DFT results

TiBr4 (P2_1/c, monoclinic); r2SCAN+rVV10; cell volume V (Z = 4): 680.0 Å³; volume per atom: 34.00 Å³
VReFe4 (F-43m, cubic); vdW-DF2 (remark: doubtful); unit cell volume: 300.3 Å³; number of atoms in the cell: 24